crystal	symmetry	functional	remark	result
Mn7Pd9	I4/mmm, no. 139	r2SCAN	not the ground state	total magnetic moment per formula unit 32.38 μB
Pt9B	R3m	r2SCAN	-	magnetic moment 0.00 μB per formula unit
WVO4	Pbcn	MS1	not the ground state	total spin moment 2.98 μB per formula unit
VFe8	I4/mmm, no. 139	r2SCAN	-	total spin moment 17.86 μB/formula unit
LaSbF8	Cccm, no. 66	r2SCAN	-	magnetic moment 0.00 μB/formula unit
schmitterite (UTeO5)	Pbcm	r2SCAN+D4	-	magnetic moment 0.00 μB per formula unit
CdCl2-type MnCl2	-	LDA	not the ground state	total magnetic moment 5.00 μB per formula unit
FeIn4	Im-3m, no. 229	optB86b-vdW	another spin order may be lower	magnetic moment 1.78 μB/formula unit
LiMgVF7	C2221, no. 20	PBE+U	the magnetic order is undecided	total magnetic moment per formula unit 1.0 μB
HfMnCoRh	F-43m, no. 216	TPSS	another spin order may be lower	net moment per formula unit 5.04 μB
CuHg3AlO5	P21, no. 4	r2SCAN	-	total spin moment per formula unit 0.00 μB
Co3RhIr2	P-62m, no. 189	r2SCAN	-	net moment per formula unit 7.82 μB
Eu4Bi3	I-43d	r2SCAN+rVV10	-	net magnetic moment 0.00 μB per formula unit
CsV2HSe2	P4/mmm	r2SCAN+rVV10	-	total magnetic moment 0.00 μB/formula unit
L21 Co2FeSi	-	r2SCANh	-	magnetic moment 6.0 μB per formula unit
MnRuPdAl	F-43m	WC	not the ground state	total magnetic moment per formula unit 3.99 μB
Sc2Se2S	Fddd, no. 70	r2SCAN	-	magnetic moment per formula unit 0.00 μB
Cu3Ge	I4/mmm, no. 139	r2SCAN	-	magnetic moment 0.00 μB/formula unit
Ca2Y4Te5Cl2	R-3m	r2SCAN+rVV10	-	magnetic moment per formula unit 0.00 μB
Tl3La2PuS6	C2/m	r2SCAN+rVV10	-	net moment 0.00 μB/formula unit
MnNi2Al4	R-3m, no. 166	HISS	other calculations of this phase find no net moment	net moment 3.73 μB/formula unit
Li2Mg3SnTe2	R-3m, no. 166	r2SCAN	-	magnetic moment per formula unit 0.00 μB
NdCuSi	P63/mmc, no. 194	LDA (VWN)	other calculations of this phase find no net moment	magnetic moment per formula unit 3.18 μB
CdThF6	Cmmm	r2SCAN	-	total magnetic moment per formula unit 0.00 μB